With r2SCAN+D3(BJ), we obtain for Sb3P [P-1] a unit cell volume (8 atoms) of 230.2 Å³ and a volume per atom of 28.77 Å³.
With DFT-r2SCAN, we obtain for Mg3Zn2HgS6 [P3m1] a volume of the unit cell of 265.8 Å³, a number of atoms in the cell of 12 and a volume per atom of 22.15 Å³.
Calculations on S (sulphur) [P2/c] with r2SCAN+D4 yield a cell volume of 149.6 Å³ and a number of atoms in the cell of 6.
Calculations on CuZnCr4Te8 [F-43m] with r2SCAN+rVV10 yield a unit-cell volume (Z = 4) of 1421 Å³ and a volume per atom of 25.37 Å³.
With DFT-r2SCAN, we obtain for TlGeSe3 [P1] a volume of the unit cell of 596.0 Å³, a number of formula units Z of 4 and a volume per atom of 29.80 Å³.
With DFT-PBEsol, we obtain for Cd3Mg3S5Te [P3m1] a conventional cell volume (Z = 1) of 300.2 Å³.
With DFT-PBEsol, we obtain for ordered LiAlSe1.5Te0.5 [C2] a volume of the conventional unit cell (16 atoms) of 390.4 Å³ and a volume per atom of 24.40 Å³.
With BEEF-vdW, we obtain for wurtzite gallium(III) nitride [P63mc] a cell volume of 47.52 Å³, a number of formula units Z of 2 and a volume per atom of 11.88 Å³.
Calculations on RuAl2 [Pnma] with r2SCAN+SOC yield a volume of the conventional unit cell of 166.2 Å³, a number of formula units Z of 4 and a volume per atom of 13.85 Å³.
With PET-OMat-S (machine-learned potential), we obtain for CsGeBr2Cl [Cm] a cell volume (10 atoms) of 371.9 Å³.
Calculations on Pr2Co7BP2 [P6/mmm] with DFT-PBE yield a volume of the conventional unit cell of 320.4 Å³, a number of formula units Z of 2 and a volume per atom of 13.35 Å³.
Calculations on Ba3Zn3SbAs2H3 [R3] with WC yield a unit cell volume (hexagonal axes, Z = 3) of 755.3 Å³.
Calculations on CoPtNi3Al3 [Amm2] with DFT-HSE06 yield a volume of the unit cell of 190.5 Å³, a number of atoms in the cell of 16 and a volume per atom of 11.91 Å³.
Calculations on InSn3Sb [C2/m] with r2SCAN+rVV10 yield a volume of the conventional unit cell of 700.2 Å³, a number of atoms in the cell of 20 and a volume per atom of 35.01 Å³.
With revPBE+D3, we obtain for La3Si2 [P4/mbm] a cell volume V of 264.3 Å³, a number of formula units Z of 2 and a volume per atom of 26.43 Å³.
With MACE-MPA-0 (machine-learned potential), we obtain for K2CoTiO4 [Pmm2] a volume of the unit cell (Z = 1) of 105.7 Å³.
Calculations on Cs2MnI5Br [I4mm] with DFT (LDA) yield a cell volume of 648.9 Å³, a number of atoms in the cell of 18 and a volume per atom of 36.05 Å³.
With DFT-r2SCAN, we obtain for Cd2ZnSeTe2 [Imm2] a conventional cell volume of 368.9 Å³ and a number of formula units Z of 2.
With DFT-r2SCAN, we obtain for NaPt3O4 [Pm-3n] a cell volume V (Z = 2) of 185.3 Å³.
Calculations on Ag2CdSiSe3Te [Cm] with PET-OMAD-S (machine-learned potential) yield a volume of the unit cell (16 atoms) of 419.8 Å³ and a volume per atom of 26.24 Å³.
Calculations on GdF3 [Pnma] with DFT-PBEsol yield a unit-cell volume of 198.2 Å³ and a number of formula units Z of 4.
Calculations on Au8Zn2Si [Immm] with DFT-r2SCAN yield a unit cell volume (22 atoms) of 375.5 Å³.
Calculations on CuScS2 [C2/m] with DFT-r2SCAN yield a conventional cell volume (Z = 4) of 302.1 Å³.
Calculations on wolframite indium tantalate with DFT-HSE06 yield a cell volume V of 144.7 Å³ and a number of formula units Z of 2.
Calculations on ordered Mg0.625Zn0.375 [I4/mcm] with DFT-r2SCAN yield a cell volume (32 atoms) of 617.6 Å³.
Calculations on YMg7 [I4/mmm] with DFT-r2SCAN yield a unit cell volume of 383.7 Å³, a number of formula units Z of 2 and a volume per atom of 23.98 Å³.
Calculations on YAlO3 (yttrium orthoaluminate) [P3m1] with DFT-PBE yield a conventional cell volume (Z = 1) of 63.08 Å³ and a volume per atom of 12.62 Å³.
With r2SCAN+rVV10, we obtain for HgBeTe2 [I-42d] a unit cell volume of 444.8 Å³ and a number of formula units Z of 4.
With DFT-r2SCAN, we obtain for Na2YBe2Ni7Al12O36 [Pm] a volume of the unit cell of 554.4 Å³, a number of atoms in the cell of 60 and a volume per atom of 9.240 Å³.
With r2SCAN+rVV10, we obtain for RbLi2I3 [P-4m2] a volume of the conventional unit cell of 211.1 Å³ and a number of formula units Z of 1.
With r2SCAN+rVV10, we obtain for VSbF8 [P-1] a cell volume (80 atoms) of 1062 Å³.
Calculations on LiTiPtAl [F-43m] with DFT-r2SCAN yield a volume of the unit cell of 227.8 Å³ and a number of atoms in the cell of 16.